Computed values

MgTe (space group F-43m)
functional: a model fitted to full electron-phonon transport (PBEsol, on bands fitted to HSE06's, with spin-orbit coupling)
p-type PF_max (averaged over directions, model fitted to full electron-phonon matrix elements): 7.1 μW/(cm K²)
highest direction-averaged electron power factor (PF), modelled by a fit to full matrix elements: 13 μW/(cm K²)